Cd₇LaCa₆NaAs₆Se₆ [Pm, #6] by r2SCAN+rVV10 => volume of the unit cell (27 atoms) 687.1 Å³
TaTi [P-3m1, #164] by DFT-PBEsol => cell volume V (Z = 2) 69.49 Å³
Sn₄Ge₃Si₃ [R3m, #160] by DFT-PBEsol => cell volume V (hexagonal axes) 791.6 Å³, number of atoms in the cell 30
Al₃GaInSb₅ [Imm2, #44] by PET-MAD-S 1.6 (machine-learned potential) => conventional cell volume 608.8 Å³, number of formula units Z 2, volume per atom 30.44 Å³
AlB₃N₂As₂ [R3m, #160] by GFN1-xTB (tight binding) => cell volume V (hexagonal axes) 265.6 Å³, number of formula units Z 3
In2Ga6P6SbAs [P1] by DFT (r2SCAN) => unit-cell volume (16 atoms) 365.5 Å³
CaHf2N3 [P-3m1] by r2SCAN+rVV10 => unit cell volume 74.22 Å³, number of formula units Z 1
NiSrSe₃ [P6₃mc, #186] by DFT-PBEsol => unit cell volume 221.8 Å³, number of atoms in the cell 10
Zn₂MgO₃ [C2/m, #12] by DFT-PBEsol => cell volume V (24 atoms) 230.8 Å³, volume per atom 9.618 Å³
NbMo₃N₄ [I4/mmm, #139] by hybrid DFT (HSE06) => unit cell volume 160.3 Å³, number of atoms in the cell 16, volume per atom 10.02 Å³
chalcopyrite ZnGeAs2 [I-42d] by hybrid DFT (HSE06) => unit cell volume 364.3 Å³, number of formula units Z 4
Al₃Zr₁₂Mg [P4/mmm, #123] by DFT (r2SCAN) => unit cell volume (16 atoms) 341.1 Å³, volume per atom 21.32 Å³
Zn₂Ge₂SbP₃ [C2, #5] by PET-OMat-S (machine-learned potential) => unit cell volume (16 atoms) 360.1 Å³
K2PdH4 [I4/mmm] by DFT (r2SCAN) => unit cell volume 259.0 Å³, number of atoms in the cell 14, volume per atom 18.50 Å³
InCsCl₄ [R-3m, #166] by SevenNet-l3i5 (machine-learned potential) => conventional cell volume (hexagonal axes, 18 atoms) 577.1 Å³
HfZrCu2 [P4mm] by DFT-PBEsol => volume of the unit cell (4 atoms) 66.31 Å³